DFT results

crystal; symmetry; functional; Sommerfeld parameter γ [mJ/(mol K²)]
Co6GaAl5; Cmmm, no. 65; PBEsol+DMFT; 14.56
HfTiVSe6; Cm, no. 8; PBEsol+DMFT; 32.670